DFT results

ordered Mg₀.₇₅Cd₀.₂₅Te in P-43m, no. 215 was studied in PET-MAD-S 1.6 (machine-learned potential), where its energy of mixing from CdTe and MgTe in the F-43m structure equals -3.648 meV/atom.